{"formula": "Gd2OS2", "sg": "P2_1/c, #14", "xc": "r2SCAN", "Curie-Weiss temperature θCW [K]": -18}
{"formula": "Ca2Ni3RhP4", "sg": "P-4m2", "xc": "r2SCAN", "density [g/cm3]": 5.45}
{"formula": "Gd3AlO", "sg": "Pm-3m", "xc": "r2SCAN", "per-atom electron population of the occupied Gd(5d) states": 2.1, "mean energy of the filled gadolinium 5d states measured from the Fermi level [eV]": -2.15, "per-atom electron population of the occupied Gd(4f) states": 7.0, "mean energy of the filled gadolinium 4f states measured from the Fermi level [eV]": -5.62, "per-atom electron population of the occupied Al(3p) states": 2.3, "mean energy of the filled aluminum 3p states measured from the Fermi level [eV]": -1.81}
{"formula": "V2AlC(0001) [P6_3/mmc]/ZrO2(001) [P4_2/nmc] junction", "xc": "r²SCAN+rVV10", "shortest interfacial contact distance [Å]": 1.98, "interface dipole [eV]": 0.853}
{"formula": "2H-NbTe2", "sg": "P63/mmc", "case": "sheet, 2 layers", "xc": "r²SCAN+rVV10", "density of states N(E) averaged over approximately EF ± 0.2 eV [states/eV per atom]": 0.944}
{"formula": "Mn8Co", "sg": "I4/mmm, #139", "xc": "r2SCAN", "incompressibility [GPa]": 92}
{"formula": "Ba6AuI3Br2", "sg": "C2/m", "xc": "r²SCAN+rVV10", "barium 5d density of states at the Fermi energy per eV per barium atom": 0.93, "gold 5d density of states at the Fermi energy per eV per gold atom": 0.056, "iodine 5p density of states at the Fermi energy per eV per iodine atom": 0.043, "bromine 4p density of states at the Fermi energy per eV per bromine atom": 0.044}
{"formula": "C2H6O2S", "sg": "Cmcm", "xc": "r²SCAN+rVV10", "per-atom electron population of the occupied S(3p) states": 1.6, "barycentre of the filled part of the S 3p band referenced to the valence band edge Ev [eV]": -5.38}
{"formula": "FeCuSn", "sg": "Cmcm, #63", "xc": "GAM", "remark": "doubtful: it includes the strain energy of another functional's geometry", "formation enthalpy [eV atom⁻¹]": 0.1}
{"formula": "Ni2PdCuSn4", "sg": "P-3m1, #164", "xc": "LDA", "remark": "doubtful: it includes the strain energy of another functional's geometry", "formation enthalpy [eV atom⁻¹]": -0.3}
{"formula": "interface between Ba and ZnO(0001)", "xc": "r²SCAN with HSE06 band edges", "remark": "this method failed its lab check", "electron barrier height [eV]": -1.21, "hole barrier height [eV]": 3.71}
{"formula": "DyCu4Au", "sg": "F-43m, #216", "xc": "r2SCAN", "real part of the dielectric function at 633 nm": 5.1, "imaginary part of the dielectric function at 633 nm": 12}